DFT results

[r2SCAN + spin-orbit coupling] CuAlOSe (P4/nmm) (remark: The undoped crystal's own electrons and holes change the coefficient by 10 μV/K or more up to 10²¹ per cm³ at 300 K, up to 10²¹ at 600 K and up to 10²¹ at 900 K, and the second set's often at heavier doping and lower temperature too. Those values hang on the overlap, and on giving electrons and holes the same relaxation time. r2SCAN can close a real gap. HSE06 gives these bands no gap): Seebeck coefficient S of the undoped material at 300 K = 39 μV/K, Seebeck coefficient S of the undoped material at 600 K = 49 μV/K, Seebeck coefficient S of the undoped material at 900 K = 49 μV/K